DFT results

* Li2HgO2 (Fddd): DFT-HSE06 net moment per formula unit 0.00 μB
* NaLa2BiSeS (P-3m1, No. 164): rev-vdW-DF2 total spin moment per formula unit 0.00 μB
* Sc-Ga compound Sc3Ga2 (I4/mmm, No. 139): DFT-r2SCAN (remark: the magnetic order is undecided) total spin moment 1.52 μB/formula unit
* Ti-Nb-Hg-In compound Ti2Nb4HgIn (P4/mmm, No. 123): DFT-r2SCAN magnetic moment 0.00 μB/formula unit
* zirconium niobium iodide (ZrNb2I6) (P-1, No. 2): r2SCAN+D4 magnetic moment per formula unit 0.00 μB
* barium hafnium oxide (Ba2Hf7O16) (R-3, No. 148): DFT-HSE06 net moment 0.00 μB per formula unit
* vanadium fluoride (VF3) (R-3c, No. 167): r2SCAN+U+rVV10 total magnetic moment per formula unit 2.0 μB
* Fe2GaCrO6 (Cm): r2SCAN+U magnetic moment per formula unit 3.0 μB
* Cu3TaSe2S2 (Cmm2): DFT-r2SCAN net moment 0.00 μB per formula unit
* LuScV3O8 (Cm): vdW-DF (remark: another spin order may be lower) net magnetic moment per formula unit 5.00 μB
* lanthanum chromium oxide (LaCrO3) (Pm-3m, No. 221): MS2 (remark: not the ground state) net magnetic moment 3.0 μB per formula unit
* PuSbTe (P4/nmm, No. 129): r2SCAN+rVV10 magnetic moment 0.00 μB per formula unit
* calcium tin fluoride (CaSnF6) (R-3, No. 148): r2SCAN+rVV10 magnetic moment per formula unit 0.00 μB
* copper hafnium tantalum telluride (CuHfTaTe5) (P2_1/c, No. 14): r2SCAN+rVV10 total magnetic moment per formula unit 0.00 μB
* MnFe8Ni3 (Pmmm): DFT-HSE06 (remark: another spin order may be lower) magnetic moment per formula unit 31.29 μB
* Ti-Co-Ni compound TiCo4Ni (F-43m, No. 216): revTPSS (remark: doubtful; another spin order may be lower) net magnetic moment 5.65 μB per formula unit
* barium nickel plutonium sulfide (BaNiPuS4) (P-1, No. 2): DFT-r2SCAN net moment per formula unit 0.00 μB
* Ni-Pd-Al compound NiPd6Al2 (Fmmm, No. 69): DFT-r2SCAN total spin moment per formula unit 0.00 μB
* CaMn2O4 (Pbcm): DFT (LDA) (remark: in its own antiferromagnetic order) net moment per formula unit 0.00 μB
* W-Co-Al compound W2CoAl5 (P4/mmm, No. 123): DFT-PBEsol (remark: another spin order may be lower) total spin moment 1.61 μB/formula unit
* strontium rhodium oxide (Sr3Rh2O7) (Ccce, No. 68): DFT-r2SCAN (remark: the magnetic order is undecided) magnetic moment per formula unit 2.00 μB
* cesium indium oxide (CsInO2) (P4/nmm, No. 129): r2SCAN+rVV10 magnetic moment 0.00 μB per formula unit
* Ga4TeSe3 (P3m1, No. 156): vdW-DF-cx magnetic moment 0.00 μB/formula unit
* Mn2CoN (P-6m2): DFT-HSE06 (remark: another spin order may be lower) magnetic moment per formula unit 7.79 μB